Crystal & Method & Remark & Valence band offset (film relative to the substrate) [eV] & Conduction band offset (film relative to the substrate) [eV] \\
\hline
CuGaTe₂(103) (I4̄2d) on an AgInS₂(103) (I4̄2d) substrate & r²SCAN+rVV10 with dielectric-dependent hybrid r²SCAN band edges & not checked against measurements & 1.26 & 0.64 \\